Simulation summary

With HSE06 with spin-orbit coupling, we obtain for BaAs2O6 (space group C2/c) an E_g,dir − E_g (HSE06+SOC) of 0.00 eV and a spin–orbit lowering of the HSE06 gap E_g of 0.00 eV.
With HSE06 with spin-orbit coupling, we obtain for AcBiOTeS (space group P4/nmm) an E_g,dir − E_g (HSE06+SOC) of 0.00 eV and a spin–orbit lowering of the HSE06 gap E_g of 0.63 eV.